rev-vdW-DF2 predicts that Hf2Si [P-62m] has a cell volume V of 170.0 Å³ and a number of formula units Z of 3. PBE+D3(BJ) predicts that Re₂S₃Se [#6] has a unit cell volume of 106.8 Å³ and a number of formula units Z of 1.